DFT results

At the r²SCAN+U level, RbVS₂O₈ in R-3 shows a S_vib(50 K) of 25 J/(mol K), a S_vib(100 K) of 72 J/(mol K), a S_vib(200 K) of 157 J/(mol K), a S_vib(298 K) of 227 J/(mol K), a S_vib(600 K) of 386 J/(mol K) and a S_vib(1000 K) of 526 J/(mol K).

According to DFT-r2SCAN, Sc₄SeS₅ in C2/m has a constant-volume heat capacity (Cv, 50 K) of 45 J/(mol K), a constant-volume heat capacity (Cv, 100 K) of 127 J/(mol K), a constant-volume heat capacity (Cv, 200 K) of 203 J/(mol K), a constant-volume heat capacity (Cv, 298 K) of 226 J/(mol K), a constant-volume heat capacity (Cv, 600 K) of 243 J/(mol K) and a constant-volume heat capacity (Cv, 1000 K) of 247 J/(mol K).

When SeO2 (P42/mbc) is measured, the standard entropy is 15.94 cal/(mol K) (298 K). According to r²SCAN+rVV10, SeO₂ in P4₂/mbc has a S_vib(50 K) of 7.5 J/(mol K), a S_vib(100 K) of 21.0 J/(mol K), a S_vib(200 K) of 46.2 J/(mol K), a S_vib(298 K) of 66.9 J/(mol K), a S_vib(600 K) of 111.0 J/(mol K) and a S_vib(1000 K) of 147.0 J/(mol K).

At the DFT-r2SCAN level, HfScSe₃ in C2/m shows an energy above hull (E_hull) of 46 meV per atom, a cohesive energy (E_coh) of 5.27 eV atom⁻¹, an electronic density of states at the Fermi level N(E_F) of 0.35 per eV per atom, a Sommerfeld constant without mass enhancement of 4.15 mJ/(mol K²), a calculated density of 6.55 g/cm³ and a DFT+SOC formation energy of -1.668 eV atom⁻¹.

At the r²SCAN+rVV10 level, a-Si₁₇.₉B₁₃.₇P₃.₅O₆₅ (remark: a learned potential made the glass) shows a vibrational entropy (300 K) of 1.68 k_B per atom and a zero point energy E_ZP of 114 meV per atom.

According to DFT-r2SCAN, Mg5Pt6Ag in Immm has an energy above hull (E_hull) of 15 meV per atom, a cohesive energy (E_coh) of 4.57 eV atom⁻¹, an electronic density of states at the Fermi level N(E_F) of 0.26 per eV per atom, a Sommerfeld constant without mass enhancement of 7.3 mJ/(mol K²), a calculated density of 12.44 g/cm³ and a DFT+SOC formation energy of -0.735 eV atom⁻¹.

According to PBEsol+DMFT, NiRu₃ in P-6m2 has an electronic specific heat coefficient of 10.604 mJ/(mol K²).

At the DFT-r2SCAN level, Mo₄Ta₃Ti in P4/mmm shows an energy above hull (E_hull) of 34 meV per atom, a cohesive energy (E_coh) of 6.53 eV atom⁻¹, an electronic density of states at the Fermi level N(E_F) of 1.02 per eV per atom, a Sommerfeld constant without mass enhancement of 19.20 mJ/(mol K²), a calculated density of 12.33 g/cm³ and a DFT+SOC formation energy of -0.150 eV atom⁻¹.

At the r²SCAN+rVV10 level, SnHgRbTe₃ in Cmcm shows an energy above hull (E_hull) of 50 meV per atom, a cohesive energy (E_coh) of 2.59 eV atom⁻¹, an electronic density of states at the Fermi level N(E_F) of 0.40 per eV per atom, a Sommerfeld constant without mass enhancement of 5.64 mJ/(mol K²), a calculated density of 6.35 g/cm³ and a DFT+SOC formation energy of -0.498 eV atom⁻¹.

At the DFT-r2SCAN level, 6H-Ru₂HoBa₃O₉ shows a S_vib(50 K) of 38 J/(mol K), a S_vib(100 K) of 117 J/(mol K), a S_vib(200 K) of 262 J/(mol K), a S_vib(298 K) of 375 J/(mol K), a S_vib(600 K) of 609 J/(mol K) and a S_vib(1000 K) of 794 J/(mol K).

At the DFT-r2SCAN level, TiCuTe₂ in P2₁/m shows an energy above hull (E_hull) of 25 meV per atom, a cohesive energy (E_coh) of 3.87 eV atom⁻¹, an electronic density of states at the Fermi level N(E_F) of 0.19 per eV per atom, a Sommerfeld constant without mass enhancement of 1.80 mJ/(mol K²), a calculated density of 6.48 g/cm³ and a DFT+SOC formation energy of -0.586 eV atom⁻¹.

According to DFT-r2SCAN, Nb₆Ta₂Zr in C2/m has an energy above hull (E_hull) of 40 meV per atom, a cohesive energy (E_coh) of 6.65 eV atom⁻¹, an electronic density of states at the Fermi level N(E_F) of 1.36 per eV per atom, a Sommerfeld constant without mass enhancement of 28.71 mJ/(mol K²), a calculated density of 10.07 g/cm³ and a DFT+SOC formation energy of 0.035 eV atom⁻¹.